Simulation summary

PBEsol gives BaCaSn3O8 [Cm] a hole mass (harmonic mean over directions) of 2.645 m_e, a shear modulus (Hill average) of 40.20 GPa, a Young's modulus (Hill average) of 106.9 GPa, a Poisson's ratio (Hill average) of 0.329 and a longitudinal speed of sound in a polycrystal of 5.285 km/s.

When BaTaO2N (cubic perovskite, Pm-3m) is measured, the optical gap is 1.86 eV (powder, 298 K, UV-vis diffuse reflectance). HSE06 predicts that BaTaO2N [P4/mmm] has a calculated band gap of 1.55 eV.

r2SCAN predicts that Au3GeSb2 [I4/mmm] has a mean Bader basin volume (Au) of 23.8 Å³, a mean Bader basin volume (Ge) of 18.0 Å³ and a mean Bader basin volume (Sb) of 21.9 Å³.

r2SCAN predicts that HfPd5 [Cmmm] has a bulk modulus of 185 GPa.

HSE06 gives bromine interstitial migration in GeO2 [P3121] (α-quartz, q=-1) a migration barrier (along [0 0 1]) of 0.20 eV.

When NiGa (Pm-3m) is measured, the linear thermal expansion coefficient is 15.7 10⁻⁶/K (293 K, provisional recommended values). r2SCAN gives B2 NiGa [Pm-3m] a mean linear thermal expansion (100 K) of 12.5 ppm/K, a mean linear thermal expansion (200 K) of 16.4 ppm/K, a mean linear thermal expansion (300 K) of 17.4 ppm/K, a mean linear thermal expansion (400 K) of 17.8 ppm/K, a mean linear thermal expansion (500 K) of 18.0 ppm/K and a mean linear thermal expansion (700 K) of 18.2 ppm/K.

r2SCAN gives AlMg4Sc5 [P4/mmm] a field gradient Vzz (Al) of -1.04 ×10²¹ V/m², a field gradient's asymmetry (Al) of 0.00, a quadrupole coupling size (Al) of 3.68 MHz and a highest NQR line (Al) of 1.10 MHz.

r2SCAN gives substitutional Sb on the Si site at the C49-TiSi2(010)/Si(001) interface (1.69 × 10¹⁴ atoms per square centimeter) (remark: the contact is strongly strained; a lone dopant may differ; an idealized interface; this method failed its lab check) an energy relative to the main interface site (in place of Si, in the interior of Si) of 1.11 eV, an energy relative to the main interface site (in place of Si, in the sixth atomic layer of Si) of 0.94 eV, an energy relative to the main interface site (in place of Si, in the third atomic layer of Si) of 0.60 eV, an energy relative to the main interface site (in place of Si, in the first atomic layer of Si) of 0.16 eV, an energy relative to the main interface site (in place of Si, in the first atomic layer of C49-TiSi2) of 0.00 eV and an energy relative to the main interface site (in place of Si, in the interior of C49-TiSi2) of 2.02 eV.